DFT (LDA) gives BaSrZrTaO6 [P4/nmm] (remark: doubtful: it includes the strain energy of another functional's geometry) an energy relative to the F4̄3m ordering of -3.437 meV/atom.